Computed values

We ran r2SCAN meta-GGA on full-Heusler Co2FeAl (at T = 600 K) and found that its heat-carrier mean free path (median) is 18 nm, its median group velocity of heat-carrying phonons is 3.5 km/s and its median relaxation time of heat-carrying phonons is 5.4 ps.
We ran r2SCAN meta-GGA on kesterite AZTS (at T = 300 K) and found that its heat-carrier mean free path (median) is 11 nm, its median group velocity of heat-carrying phonons is 1.5 km/s and its median relaxation time of heat-carrying phonons is 8.2 ps.
When Zn3BeO4 in I-42m (at 300 K) is calculated with r2SCAN meta-GGA, the heat-carrier mean free path (median) is 120 nm, the median group velocity of heat-carrying phonons is 3.5 km/s and the median relaxation time of heat-carrying phonons is 25 ps.
We ran r2SCAN meta-GGA on tetragonal ZnGaAlSe4 in I-4 (at T = 300 K) and found that its heat-carrier mean free path (median) is 120 nm, its median group velocity of heat-carrying phonons is 2.2 km/s and its median relaxation time of heat-carrying phonons is 50 ps.
We ran r2SCAN meta-GGA on orthorhombic MgTa2O6 (magnesium ditantalate) in Pbcn (at T = 600 K) and found that its heat-carrier mean free path (median) is 21 nm, its median group velocity of heat-carrying phonons is 2.7 km/s and its median relaxation time of heat-carrying phonons is 7.0 ps.
When orthorhombic BaGeN2 in Cmce (at T = 300 K) is calculated with r2SCAN meta-GGA, the heat-carrier mean free path (median) is 16 nm, the median group velocity of heat-carrying phonons is 2.4 km/s and the median relaxation time of heat-carrying phonons is 6.8 ps.
We ran r2SCAN meta-GGA on Gd3InO6 in R-3 (at 300 K) and found that its heat-carrier mean free path (median) is 120 nm, its median group velocity of heat-carrying phonons is 2.6 km/s and its median relaxation time of heat-carrying phonons is 39 ps.
When cubic ZrRhAs in F-43m (at T = 600 K) is calculated with r2SCAN meta-GGA, the heat-carrier mean free path (median) is 21 nm, the median group velocity of heat-carrying phonons is 2.7 km/s and the median relaxation time of heat-carrying phonons is 7.1 ps.
When orthorhombic ordered Ba0.5Sr0.5Al2O4 in Imm2 (at T = 300 K) is calculated with r2SCAN meta-GGA, the heat-carrier mean free path (median) is 17 nm, the median group velocity of heat-carrying phonons is 2.7 km/s and the median relaxation time of heat-carrying phonons is 7.2 ps.
When triclinic Cs3MnO3 in P-1 (at T = 300 K) is calculated with r2SCAN+U, the heat-carrier mean free path (median) is 5.5 nm, the median group velocity of heat-carrying phonons is 1.5 km/s and the median relaxation time of heat-carrying phonons is 4.0 ps.
When tetragonal CaCu2O4 in I41/a (at T = 600 K) is calculated with r2SCAN meta-GGA, the heat-carrier mean free path (median) is 25 nm, the median group velocity of heat-carrying phonons is 3.6 km/s and the median relaxation time of heat-carrying phonons is 6.4 ps.
When monoclinic P2Se in P21/m (at T = 300 K) is calculated with r2SCAN+rVV10, the heat-carrier mean free path (median) is 42 nm, the median group velocity of heat-carrying phonons is 2.5 km/s and the median relaxation time of heat-carrying phonons is 14 ps.
We ran r2SCAN meta-GGA on La2CuAlS5 in Cmc21 (at 600 K) and found that its heat-carrier mean free path (median) is 6.9 nm, its median group velocity of heat-carrying phonons is 2.3 km/s and its median relaxation time of heat-carrying phonons is 2.6 ps.
We ran r2SCAN+U on triclinic MgAl2VO6 in P1 (at T = 300 K) and found that its heat-carrier mean free path (median) is 47 nm, its median group velocity of heat-carrying phonons is 5.2 km/s and its median relaxation time of heat-carrying phonons is 7.2 ps.
When orthorhombic SrIn2Se4 in Cccm (at T = 600 K) is calculated with r2SCAN+rVV10, the heat-carrier mean free path (median) is 13 nm, the median group velocity of heat-carrying phonons is 1.7 km/s and the median relaxation time of heat-carrying phonons is 6.9 ps.
We ran r2SCAN+rVV10 on orthorhombic BaSrMgS3 in Pnma (at T = 600 K) and found that its heat-carrier mean free path (median) is 15 nm, its median group velocity of heat-carrying phonons is 2.5 km/s and its median relaxation time of heat-carrying phonons is 6.0 ps.
When rhombohedral Sr3Fe2(SeO3)6 in R-3c (at T = 600 K) is calculated with r2SCAN+U, the heat-carrier mean free path (median) is 19 nm, the median group velocity of heat-carrying phonons is 2.3 km/s and the median relaxation time of heat-carrying phonons is 6.6 ps.
We ran r2SCAN meta-GGA on tetragonal Cs2CaH4 in I4/mmm (at T = 300 K) and found that its heat-carrier mean free path (median) is 40 nm, its median group velocity of heat-carrying phonons is 1.8 km/s and its median relaxation time of heat-carrying phonons is 24 ps.
We ran r2SCAN+U on rhombohedral NiPtO3 in R-3 (at T = 600 K) and found that its heat-carrier mean free path (median) is 50 nm, its median group velocity of heat-carrying phonons is 2.9 km/s and its median relaxation time of heat-carrying phonons is 15 ps.
When Mg2BN2Br in C2/c (at 600 K) is calculated with r2SCAN meta-GGA, the heat-carrier mean free path (median) is 3.2 nm, the median group velocity of heat-carrying phonons is 2.7 km/s and the median relaxation time of heat-carrying phonons is 1.7 ps.
We ran r2SCAN+rVV10 on rhombohedral CdGaSbSe in R3m (at T = 300 K) and found that its heat-carrier mean free path (median) is 110 nm, its median group velocity of heat-carrying phonons is 2.0 km/s and its median relaxation time of heat-carrying phonons is 61 ps.
When tetragonal CuInGeS4 in I-4 (at T = 300 K) is calculated with r2SCAN meta-GGA, the heat-carrier mean free path (median) is 110 nm, the median group velocity of heat-carrying phonons is 2.3 km/s and the median relaxation time of heat-carrying phonons is 39 ps.
We ran r2SCAN meta-GGA on monoclinic SiPN3 in Cc (at T = 600 K) and found that its heat-carrier mean free path (median) is 110 nm, its median group velocity of heat-carrying phonons is 5.7 km/s and its median relaxation time of heat-carrying phonons is 18 ps.
We ran r2SCAN meta-GGA on rhombohedral ordered In0.5Ga0.5F3 in R-3 (at T = 600 K) and found that its heat-carrier mean free path (median) is 10 nm, its median group velocity of heat-carrying phonons is 3.0 km/s and its median relaxation time of heat-carrying phonons is 3.2 ps.
When tetragonal Sr2Fe2OSe2F2 in I4/mmm (at T = 300 K) is calculated with r2SCAN meta-GGA, the heat-carrier mean free path (median) is 10 nm, the median group velocity of heat-carrying phonons is 2.3 km/s and the median relaxation time of heat-carrying phonons is 4.8 ps.
We ran r2SCAN meta-GGA on tetragonal Sr2NiN2 in I4/mmm (at T = 600 K) and found that its heat-carrier mean free path (median) is 13 nm, its median group velocity of heat-carrying phonons is 2.4 km/s and its median relaxation time of heat-carrying phonons is 4.9 ps.
We ran r2SCAN+rVV10 on Ba2SrCaSb2O in Immm (at 300 K) and found that its heat-carrier mean free path (median) is 24 nm, its median group velocity of heat-carrying phonons is 2.1 km/s and its median relaxation time of heat-carrying phonons is 11 ps.
When half-Heusler HfCoAs (at T = 600 K) is calculated with r2SCAN meta-GGA, the heat-carrier mean free path (median) is 44 nm, the median group velocity of heat-carrying phonons is 2.7 km/s and the median relaxation time of heat-carrying phonons is 15 ps.
When monoclinic Sr2CaMgSe4 in P2/m (at T = 300 K) is calculated with r2SCAN+rVV10, the heat-carrier mean free path (median) is 21 nm, the median group velocity of heat-carrying phonons is 2.2 km/s and the median relaxation time of heat-carrying phonons is 9.2 ps.
We ran r2SCAN+rVV10 on KNdS2 in R-3m (at 600 K) and found that its heat-carrier mean free path (median) is 10 nm, its median group velocity of heat-carrying phonons is 2.3 km/s and its median relaxation time of heat-carrying phonons is 4.5 ps.
When half-Heusler TiPtGe in F-43m (at T = 300 K) is calculated with r2SCAN meta-GGA, the heat-carrier mean free path (median) is 170 nm, the median group velocity of heat-carrying phonons is 2.5 km/s and the median relaxation time of heat-carrying phonons is 44 ps.
When tetragonal RaAc2PtO5 in P4/mbm (at T = 300 K) is calculated with r2SCAN meta-GGA, the heat-carrier mean free path (median) is 6.4 nm, the median group velocity of heat-carrying phonons is 2.0 km/s and the median relaxation time of heat-carrying phonons is 5.2 ps.